formula & symmetry & functional & Fermi-level density of states [per eV per atom] \\
\hline
Sr2Pd3AuZn4 & P-4m2 & r²SCAN & 0.35 \\
Ba$_2$Au$_6$AlGe (barium gold aluminum germanide) & Immm, orthorhombic & r²SCAN & 0.30 \\
Sc-Pd-Au-Al compound ScPdAuAl & F-43m, cubic & r²SCAN & 0.46 \\
Hf2V4Ge3C3 & C2/c & r²SCAN & 0.59 \\
LiRhH3 & Pm-3m & r²SCAN & 0.12 \\
SmRhGe (samarium rhodium germanide) & Pnma, orthorhombic & r²SCAN & 0.50 \\
BaZrSe$_3$ (barium zirconium selenide) & C222$_1$, orthorhombic & r²SCAN+rVV10 & 0.023 \\
CaIr4As12 & Im-3 & r²SCAN & 0.29 \\